First-principles data

## AuTi₂(PO₄)₃ (R-3c)
HSE06 results
magnetic moment: 0.00 μB per formula unit

## cubic LiZnSb
PBE results
M_tot per f.u.: 0.00 Bohr magnetons